Calculated properties

| compound | symmetry | system | theory | remark | result |
|---|---|---|---|---|---|
| BeTe(110) covered by Tm | - | - | r2SCAN meta-GGA | - | interfacial energy -2.35 J/m2 |
| C6H16Br6N4O4Re | P-1 | - | r2SCAN+rVV10 | - | ΔH$_{f}$ -0.52 eV atom⁻¹ |
| half-Heusler SnAuLu | - | - | r2SCAN meta-GGA | - | compression modulus 96 GPa |
| AuAg$_{2}$Sr | #160 | - | r2SCAN meta-GGA | - | partial DOS of Sr 4d states at E$_{F}$ per eV and Sr atom 0.43; partial DOS of Ag 4d states at E$_{F}$ per eV and Ag atom 0.033; partial DOS of Au 5d states at E$_{F}$ per eV and Au atom 0.048 |
| ordered Sr$_{0.75}$Ca$_{0.25}$O | #65 | carriers: electrons | full matrix elements in PBEsol, on HSE06's bands | - | full-matrix-element electron mobility 46 cm2/V·s |
| VTiF$_{6}$ | #225 | - | r2SCAN meta-GGA | - | ΔH$_{f}$ -3.51 eV atom⁻¹ |
| alpha-WLa$_{2}$O$_{6}$ | - | O-site F ($\mathrm{F_{O}}$), position 2a, x/a = 0, y/b = 0.01, z/c = 0.54 | r2SCAN with HSE06 band edges | further charges may be stable | (+/0) CTL above the VBM 3.52 eV; (+/0) CTL below the CBM 0.82 eV |
| tetragonal MnPd(001)/cubic ZnSe(100) stack | - | - | r2SCAN+rVV10 | - | shortest film–substrate distance 2.49 Å; interfacial dipole shift -1.81 eV |
| ordered TiGe$_{0.125}$Si$_{0.875}$ | #2 | - | r2SCAN meta-GGA | - | V/N 14.9 Å3/atom |
| Sb_Ge or Sb_Si at the interface between Si and the Si$_{0.75}$Ge$_{0.25}$(001) substrate | - | 1.66×10¹⁴/cm² | r2SCAN meta-GGA | the alloy is an ordered stand-in | site energy w.r.t. the main interface site (substituting for Si, 1st Si$_{0.75}$Ge$_{0.25}$ atomic layer) 0.03 eV; E$_{rel}$ (substitutional, Si atomic layer 2, main interface site = 0) 0.01 eV; site energy w.r.t. the main interface site (substitutional, bulk-like Si) 0.01 eV |
| CsCaCO$_{3}$F | #189 | calculated at 300 K | r2SCAN meta-GGA | - | v$_{median}$ of heat-carrying phonons 2.4 km s⁻¹ |
| Na3Pa2PuTe6 | C2/m | - | r2SCAN+rVV10 | - | formation energy relative to the convex hull 13 meV/atom; crystal binding energy relative to isolated atoms 4.16 eV atom⁻¹; D$_{calc}$ 6.73 g cm⁻³; E$_{form}$ (SOC) -1.156 eV atom⁻¹ |
| moganite (silicon dioxide) | - | Si-site As ($\mathrm{As_{Si}}$), at (0.17, 0.25, 0.15), Wyckoff 8f | r2SCAN with HSE06 band edges | - | unpaired electron count at charge +1 0.00; unpaired electron count at charge 0 1; unpaired electron count at charge -1 0.00 |
| MnCeBa$_{3}$S$_{6}$ | #167 | - | r2SCAN+rVV10 | - | V/N 26.0 Å3/atom |
| Zn4TeSe2S | I-42m | - | Boltzmann equation in r2SCAN | - | off-diagonal fraction κ$_{OD}$/κ$_{L}$ at 300 K (BTE, r2SCAN) 0.98 %; ratio of maximum to minimum directional lattice thermal conductivity at 300 K from the Boltzmann transport equation with the r2SCAN functional 1.04; lattice thermal conductivity along the least conductive direction at 300 K (r2SCAN) 12.5 W/mK; ⟨Γ/ω⟩ (phonon BTE, r2SCAN, 300 K) 1.19 %; Tr(κ$_{L}$)/3 at 300 K from DFT (r2SCAN) and the Boltzmann transport equation 12.60 W/mK |
| Sc6TeSe | Amm2 | +1% biaxial strain in the (001) plane | DFT (PBEsol) | - | total energy per atom referenced to zero strain 2.181 meV/atom; ⟨σ$_{∥}$⟩ (tension positive) 1.486 GPa |
| SnNb$_{6}$Se$_{8}$ | #147 | Se-site S ($\mathrm{S_{Se}}$) (6-fold site), 1 of 16 replaced | PBEsol+DMFT | - | largest local d moment surviving at long times in the paramagnet 0.056 μB; maximum instantaneous local moment of a d shell 1.669 μB |
| AlAsS | #198 | - | r2SCAN+rVV10 | - | magnetic moment per atom 0.00 μB/atom |
| C$_{7}$H$_{8}$CuIN$_{2}$O | #2 | - | r2SCAN+rVV10 | - | modulus of rigidity (G) 5.9 GPa; Young's modulus 15.4 GPa; Poisson ratio 0.30; D$_{calc}$ 2.53 g cm⁻³; B 12.2 GPa; universal elastic anisotropy (A$_{U}$) 1.5 |
| ScLa$_{2}$As$_{2}$ | #127 | - | r2SCAN+rVV10 | - | V/N 25.8 Å3/atom |
| Ag$_{2}$NiCa$_{8}$ | #12 | - | r2SCAN meta-GGA | - | ⟨q$_{Bader}$⟩(Ca) 0.97 e; ⟨q$_{Bader}$⟩(Ni) -2.61 e; ⟨q$_{Bader}$⟩(Ag) -2.42 e |
| RhCoAs | #129 | - | r2SCAN meta-GGA | - | average Bader volume of Co 10.0 Å3; average Bader volume of Rh 15.5 Å3; average Bader volume of As 13.7 Å3 |
| GaInRh$_{4}$Sc$_{2}$ | #123 | - | r2SCAN meta-GGA | - | phonon energy at 50% accumulation of the 77 K electrical resistivity 16 meV |
| a-Sb$_{60}$Te$_{40}$ | - | - | r2SCAN+rVV10 | a learned potential made the glass | c$_{v}$ (harmonic, 500 K) 0.199 J g⁻¹ K⁻¹; c$_{v}$ (harmonic, 600 K) 0.200 J g⁻¹ K⁻¹ |